When ScGa(CN2)3 (P-6c2) is calculated with DFT (r2SCAN) (remark: without LO-TO splitting), the top optical phonon is 2284 cm-1.

Experiment gives TlPF6 (phase not stated) a density of 4.6 g/cm³ (298 K). We ran DFT (r2SCAN) on thallium(I) hexafluorophosphate (R-3m) and found that its density is 4.93 g/cm³, its energy above competing phases is -140 meV/atom and its cohesive energy is 4.05 eV/atom.

We ran r²SCAN+rVV10 on a neutral Bi-site vacancy in α-BFO (supercell of 40 atoms) and found that its net spin moment of the cell is 1 μB and its largest spin moment on one atom is 3.734 μB.

We ran DFT (r2SCAN) on Ce1 N1 Pd1 (P4/nmm) and found that its volume is 18.3 Å³/atom.

We ran hybrid DFT (HSE06) on Li2 N3 Tc1 (Cmc21) and found that its theoretical band gap is 2.45 eV.

When Cr2 H4 Zr1 (I41/a) is calculated with DFT (r2SCAN), the volume is 8.7 Å³/atom.

We ran DFT (r2SCAN) on Ca1 Cd1 F4 (R-3m) and found that its theoretical band gap is 4.70 eV.

When C1 Hf3 N2 (Immm) (wavelength: 800, thickness: 10) is calculated with DFT (PBEsol), the yellowness b* is 52, the chroma C* is 53, the share of sunlight that a flat surface absorbs is 29 %, the transmittance of daylight through a film 10 nm thick is 72 %, the width of the hyperbolic range of photon energy is 0.00 eV and the contrast of the reflectance between polarisations at 800 nm is 6 points.

We ran r²SCAN+rVV10 with independent particles and HSE06's gap on Ge2 O5 Rb2 (R32) (gap: HSE06, wavelength: 589, thickness: 500) and found that its spread of the onset of absorption between polarisations is 0.57 eV, its absorption coefficient at 589 nm is 0.00 per μm, its limiting solar efficiency of a film 500 nm thick is 0.0 %, its electronic permittivity by independent particles is 2.54 and its Abbe number is 48.7.

When LuInGa2O6 (P31m) is calculated with DFT (r2SCAN), the net moment is 0.00 μB/atom.

We ran DFT (r2SCAN) on CaZn2 (Imma) and found that its density is 4.59 g/cm³, its cohesive energy is 1.99 eV/atom and its states at Fermi level is 0.46 per eV per atom.

When H8 Lu1 Ti3 (Pm-3m) is calculated with DFT (PBEsol), the longitudinal speed of sound in a polycrystal is 5.640 km/s, the transverse speed of sound in a polycrystal is 2.607 km/s and the elastic Debye temperature is 442.7 K.